DFT results

monoclinic Au$_4$YP$_2$F (P2$_1$/m) by r2SCAN+rVV10 => formation energy -0.85 eV per atom
Rb2K2Sr3CaP4 (Fmm2) by DFT (r2SCAN) => formation energy -0.90 eV per atom
orthorhombic Pt$_2$Rh$_3$Ca$_2$B$_4$ (Fmmm) by r2SCAN+rVV10 => formation energy -0.62 eV per atom
cobalt triphosphide skutterudite by DFT (r2SCAN) => formation energy -0.51 eV per atom [experiment: formation enthalpy = -65 kcal/mol (298 K)]
Cu2KPSe4 (P3_121, #152) by r2SCAN+rVV10 => formation energy -0.46 eV per atom
trigonal sodium sulphite (Na$_2$SO$_3$) (P$\bar{3}$) by HSEsol => formation energy -1.78 eV per atom [experiment: formation enthalpy = -1.9015 eV/atom (298 K)]
triclinic Ni$_{15}$O$_{28}$ (P$\bar{1}$) by r2SCAN+U => formation energy -0.73 eV per atom
hexagonal GaNaSi (P6$_3$/mmc) by hybrid DFT (HSE06) => formation energy -0.08 eV per atom
monoclinic Sn$_2$Mg$_2$As$_3$P (C2) by r2SCAN+rVV10 => formation energy -0.40 eV per atom
monoclinic niobium monofluoride (NbF) (C2/m) by r2SCAN+rVV10 => formation energy -2.03 eV per atom
monoclinic MnHgRbCl$_5$ (C2/c) by r2SCAN+U+rVV10 => formation energy -1.44 eV per atom
SrCu3Zn (Imma) by DFT (r2SCAN) => formation energy -0.08 eV per atom
MnIr$_{0.75}$Rh$_{0.25}$ (P4/mmm), random solid solution by DFT (r2SCAN) => formation energy -0.46 eV per atom
orthorhombic TiScB$_3$ (Cmcm) by DFT (r2SCAN) => formation energy -0.87 eV per atom
tetragonal CdLi$_2$SiTe$_4$ (I$\bar{4}$2m) by r2SCAN+rVV10 => formation energy -0.60 eV per atom
Na2UO4 (P2/m) by r2SCAN+rVV10 => formation energy -2.78 eV per atom [experiment: Na2UO4 (β): formation enthalpy = -1884.6 kJ/mol (298.15 K, solution calorimetry)]
tetragonal Sn$_2$PbSrO$_6$ (I$\bar{4}$2m) by rSCAN => formation energy -2.11 eV per atom
monoclinic NaIBr$_4$ (C2/c) by r2SCAN+rVV10 => formation energy -0.61 eV per atom
cubic Cd$_4$As$_2$I$_3$ (Pa$\bar{3}$) by vdW-DF2 => formation energy -0.39 eV per atom
orthorhombic RhW (Pmma) by DFT (LDA) (remark: doubtful: it includes the strain energy of another functional's geometry) => formation energy -0.18 eV per atom
hexagonal PtRu$_5$ (P$\bar{6}$2m) by DFT (r2SCAN) => formation energy 0.01 eV per atom
RbCsAg3AuSb2 (Cm) by N12 (remark: doubtful: it includes the strain energy of another functional's geometry) => formation energy -0.10 eV per atom
Ir3PtCoNi (Pc), 2 + 2 superlattice by DFT-PBEsol => formation energy 0.09 eV per atom
orthorhombic Ga$_2$Au$_5$La (Immm) by DFT (r2SCAN) => formation energy -0.49 eV per atom